{"compound": "Ba2 Cu1 Ni1 O4", "space_group": "C2/m, #12", "system": "(001)-plane biaxial strain: -1%", "method": "SevenNet-l3i5+D3(BJ) (machine-learned potential)", "lowest Γ-point phonon frequency excluding acoustic modes (imaginary reported as negative) [cm-1]": 63.86}
{"compound": "IrCu2", "space_group": "P-3m1", "method": "PET-MAD-S 1.6 (machine-learned potential)", "lowest Γ-point phonon frequency excluding acoustic modes (imaginary reported as negative) [cm-1]": 86.04}
{"compound": "Ag9 Li1", "space_group": "P4/mmm, #123", "system": "fixed Ag9Cu cell", "method": "DFT-r2SCAN", "lowest Γ-point phonon frequency excluding acoustic modes (imaginary reported as negative) [cm-1]": 31.50}
{"compound": "Ba1 La2 Te5 Zn1", "space_group": "I4/mcm, #140", "method": "PET-MAD-S 1.6 (machine-learned potential)", "lowest Γ-point phonon frequency excluding acoustic modes (imaginary reported as negative) [cm-1]": 33.18}
{"compound": "Sb2SO6", "space_group": "C2/c", "method": "MACE-MPA-0+D3(BJ) (machine-learned potential)", "lowest Γ-point phonon frequency excluding acoustic modes (imaginary reported as negative) [cm-1]": 46.16}
{"compound": "As1 Ca4 N1 Te1", "space_group": "Cmcm, #63", "method": "PET-OMAD-S (machine-learned potential)", "lowest Γ-point phonon frequency excluding acoustic modes (imaginary reported as negative) [cm-1]": 41.40}
{"compound": "C1 N4 Ru2 W3", "space_group": "P3m1, #156", "method": "DFT-PBEsol", "lowest Γ-point phonon frequency excluding acoustic modes (imaginary reported as negative) [cm-1]": -132.8}
{"compound": "ZrHfCN", "space_group": "I-4m2", "method": "MACE-MPA-0 (machine-learned potential)", "lowest Γ-point phonon frequency excluding acoustic modes (imaginary reported as negative) [cm-1]": 137.1}